Simulation summary

crystal; space group; functional; result
rubidium titanium bromide RbTi2Br6; C2/m, no. 12; r²SCAN+U+rVV10; μ_0M_s 0.12 T
ordered W0.75Mo0.25; Immm, no. 71; r2SCAN; "W root mean square displacement (1D RMSD) at 0 K 0.025 Å; Mo root mean square displacement (1D RMSD) at 0 K 0.029 Å"